DFT results

When a-B₂O₃–Li₂O–Al₂O₃ (37 mol% B₂O₃, 32 mol% Li₂O, 31 mol% Al₂O₃) is calculated with r²SCAN with HSE06's shift (remark: a learned potential made the glass), the calculated Tauc bandgap Eg is 6.491 eV and the n(633 nm) is 1.562.

We ran DFT-r2SCAN on AuCu₂Sn (Ama2, #40) and found that its interband ε2 at 3 eV is 10 and its interband ε2 at 5 eV is 6.0.

When Ga₂Pt₃Sb (Cmcm, #63) is calculated with DFT-r2SCAN, the unscreened free-carrier plasma energy ħω_p is 5.56 eV, the minimum principal-axis bare plasma energy ħω_p,min is 5.07 eV, the energy of the lowest plasmon mode is 16.77 eV, the localized surface plasmon resonance quality factor −ε1/ε2 at 633 nm is 0.64, the absorptance averaged over the solar spectrum in the opaque limit is 35 % and the VLT (10 nm film) is 34 %.

When BiSe₆Tl₃Y₂ (C2/m, #12) is calculated with r²SCAN+rVV10, the n(Tl 6s) per atom summed over filled states is 1.9, the occupied Tl 6s band center relative to the valence band maximum is -4.90 eV, the n(Tl 6p) per atom summed over filled states is 0.9, the n(Y 4d) per atom summed over filled states is 1.8, the n(Bi 6s) per atom summed over filled states is 2.0 and the occupied Bi 6s band center relative to the valence band maximum is -10.70 eV.